First-principles data

Within DFT (r2SCAN), SnRu2La2 (C2/c, no. 15) is found to have an elastic shear modulus of 27.2 GPa, a Young's modulus E of 74.0 GPa, a Poisson ratio of 0.36, a ρ_calc of 8.37 g cm⁻³, an incompressibility K of 87.7 GPa and an elastic anisotropy index Aᵁ of 0.47. Within DFT (r2SCAN), SnTa3C (Cmcm, no. 63) is found to have an elastic shear modulus of 67 GPa and a Young's modulus E of 180 GPa. Within DFT (r2SCAN), Ca2Si (Fm-3m, no. 225) is found to have an elastic shear modulus of 27 GPa and a Young's modulus E of 66 GPa. Within DFT (r2SCAN), LaBi2 (Cmce) is found to have an elastic shear modulus of 24 GPa and a Young's modulus E of 63 GPa. SnGaNb6 (Amm2, no. 38) was studied in DFT (r2SCAN), where its elastic shear modulus equals 68.1 GPa, its Young's modulus E equals 180 GPa, its Poisson ratio equals 0.32, its ρ_calc equals 8.60 g cm⁻³, its incompressibility K equals 168 GPa and its elastic anisotropy index Aᵁ equals 0.58. Ga2TeSe (P63mc) was studied in r²SCAN+rVV10, where its elastic shear modulus equals 18 GPa and its Young's modulus E equals 44 GPa. Zr7Ni3 (P63mc) was studied in DFT (r2SCAN), where its elastic shear modulus equals 31 GPa and its Young's modulus E equals 84 GPa. Within DFT (r2SCAN), CaSiF6 (Fm-3m, no. 225) is found to have an elastic shear modulus of 29.0 GPa, a Young's modulus E of 76.5 GPa, a Poisson ratio of 0.32, a ρ_calc of 2.49 g cm⁻³, an incompressibility K of 70.0 GPa and an elastic anisotropy index Aᵁ of 6.4. Experiment gives CaSiF6 (tetragonal) a density of 2.662 g/cm³. Within DFT (r2SCAN), D8₈ Mn5Si3 is found to have an elastic shear modulus of 88 GPa and a Young's modulus E of 220 GPa. Sn2Co (Fm-3m, no. 225) was studied in DFT (r2SCAN), where its elastic shear modulus equals 43.5 GPa, its Young's modulus E equals 115 GPa, its Poisson ratio equals 0.32, its ρ_calc equals 8.50 g cm⁻³, its incompressibility K equals 104 GPa and its elastic anisotropy index Aᵁ equals 0.20. Within DFT (r2SCAN), GaPtCa (P-62m, no. 189) is found to have an elastic shear modulus of 25.7 GPa, a Young's modulus E of 70.2 GPa, a Poisson ratio of 0.37, a ρ_calc of 8.57 g cm⁻³, an incompressibility K of 88.1 GPa and an elastic anisotropy index Aᵁ of 2.0. Within DFT (r2SCAN), Mo2AgLaO8 (I-4, no. 82) is found to have an elastic shear modulus of 27.9 GPa, a Young's modulus E of 75.2 GPa, a Poisson ratio of 0.35, a ρ_calc of 5.63 g cm⁻³, an incompressibility K of 81.3 GPa and an elastic anisotropy index Aᵁ of 0.45. Pt6PbO8 (Pm-3, no. 200) was studied in DFT (r2SCAN), where its elastic shear modulus equals 57 GPa and its Young's modulus E equals 157 GPa. Within DFT (r2SCAN), Al7Ga2Y3 (Cmmm, no. 65) is found to have an elastic shear modulus of 55.2 GPa, a Young's modulus E of 135 GPa, a Poisson ratio of 0.22, a ρ_calc of 4.16 g cm⁻³, an incompressibility K of 79.9 GPa and an elastic anisotropy index Aᵁ of 0.25. AuNbZr (P4/nmm, no. 129) was studied in DFT (r2SCAN), where its elastic shear modulus equals 48.3 GPa, its Young's modulus E equals 131 GPa, its Poisson ratio equals 0.35, its ρ_calc equals 11 g cm⁻³, its incompressibility K equals 149 GPa and its elastic anisotropy index Aᵁ equals 0.18. Within DFT (r2SCAN), Sc5Te (P4/mmm) is found to have an elastic shear modulus of 43 GPa.